Calculated properties

| compound | space group | functional | result |
|---|---|---|---|
| KBaB5O9 | #14 | LAK | cell volume V 796.2 Å³; number of atoms in the cell 64 |
| PbZrGeO5 | #15 | r2SCAN meta-GGA | conventional cell volume (32 atoms) 460.5 Å³; volume per atom 14.39 Å³ |
| Li3Cr2(PO4)2F2 | #2 | r2SCAN+U | volume of the unit cell 180.2 Å³; number of formula units Z 1 |
| Zr7VMo8O32 | C2 | r2SCAN+U | volume of the unit cell 1006 Å³; number of formula units Z 2; volume per atom 10.48 Å³ |
| 15R-ZnS | R3m | DFT (PBE) | cell volume V (hexagonal axes) 607.3 Å³; number of formula units Z 15 |
| MgSiO3 | #155 | MS0 | unit cell volume (hexagonal axes) 259.8 Å³; number of atoms in the cell 30 |
| LaGdO3 | #156 | DFT (PBEsol) | unit cell volume (5 atoms) 74.58 Å³ |
| δ-NbN | - | revTPSS | volume of the unit cell (Z = 4) 85.44 Å³ |
| CsK2NaAu2As2 | Pm | DFT (PBEsol) | unit-cell volume (8 atoms) 233.8 Å³ |
| K2BiH | #62 | r2SCAN meta-GGA | unit cell volume (Z = 4) 538.2 Å³; volume per atom 33.64 Å³ |
| VTa2Mo | #123 | WC | unit-cell volume (Z = 1) 63.63 Å³ |
| InAuPdBi | #216 | DFT-LDA | cell volume 323.2 Å³; number of formula units Z 4 |